r²SCAN+rVV10 run on PdTe (10-10) grown on Bi2MgO6 (110) (remark: this method failed a lab check: work of separation) finished: work of separation = 1.22 J/m²
r²SCAN+rVV10 run on C2/c Ta2O5(100) on R-3m Sr3V2O8(0001) finished: work of separation = 1.03 J/m², shortest distance across = 2.07 Å, interface dipole = 3.19 eV
r²SCAN+rVV10 run on P63/mmc Ti2GaC(0001) on P63/mcm Zr5Si3(0001) finished: work of separation = 3.86 J/m², shortest distance across = 2.65 Å, contact potential = 0.762 eV
r²SCAN+rVV10 run on ScPd3 (110) grown on Si3Ge (112) [diamond structure (110)] (remark: this method failed a lab check: work of separation) finished: work of separation = 3.24 J/m²
r²SCAN+rVV10 run on Au(111) on MoC(10−10) (tungsten carbide structure) finished: work of separation = 2.47 J/m², work of adhesion (at most twice the metal's surface energy) = 2.45 J/m², contact angle = 0 degrees, spacing = 1.95 Å
r²SCAN+rVV10 run on PbCl2 (001) grown on KLuS2 (10-14), fit 2 finished: work of separation = 0.467 J/m², shortest distance across = 2.75 Å, interface dipole = 0.102 eV
r²SCAN+rVV10 run on Pm-3m RuAl(110) on R-3 MgPdF6(01-12) (remark: this method failed a lab check: work of separation) finished: work of separation = 3.27 J/m²
r²SCAN+rVV10 run on Fm-3m TaC(100) on P63/mmc BaAgSb(10-10) (remark: this method failed a lab check: work of separation) finished: work of separation = 0.732 J/m²